At the r2SCAN level, Ba3CuZn3 (space group C2/m) shows a distance between the nearest copper and zinc atoms of 2.53 Å, a smallest zinc–zinc separation d_min of 2.84 Å and a distance between the nearest barium and zinc atoms of 3.24 Å.

At the r²SCAN+rVV10 level, cubic CaO(100) covered by rock-salt LaBi(100) shows a shortest nearest-neighbor distance across the interface of 2.55 Å and an interface dipole (ID) of 2.08 eV.

At the PBEsol level, VCu2KO4 (space group I-42m) shows a softest optical mode frequency at q = 0 (negative if unstable) of 35.42 1/cm.

At the r2SCAN level, Au2Ca4Sr (space group P21/m) shows an intraband plasma frequency of 2.69 eV, a root-mean-square Fermi velocity of 3.34 ×10⁵ m/s, a bulk resistivity × electron mean free path of 24.6 ×10⁻¹⁶ Ω m², a minimum plasma frequency of 2.51 eV, a highest plasma frequency ω_p in any direction of 2.81 eV and a ρλ product along the best axis of 22.9 ×10⁻¹⁶ Ω m².

At the rev-vdW-DF2 level, the Al2IrHf (010) surface (space group Cmcm) (9.6 Å thick layer) (remark: doubtful: it includes the strain energy of another functional's geometry) shows a surface energy per unit area of 2.12 J m-2.

According to r2SCAN, In4TiHf5 (space group P4/mmm) has an electronic density of states N(E_F) with SO coupling of 0.74 per eV per atom.

At the HSE06 + SOC level, Ba4As2S (space group I-42d) shows an intrinsic a-axis thermopower at 900 K of -324 μV K⁻¹ and an intrinsic c-axis thermopower at 900 K of -504 μV K⁻¹.

According to r2SCAN, Co2EuAs2 (space group I4/mmm) has a centroid of the occupied As 4s PDOS (E_F = 0) of -12.03 eV, an occupation n_4p per As atom of 3.6 and a centroid of the occupied As 4p PDOS (E_F = 0) of -4.34 eV.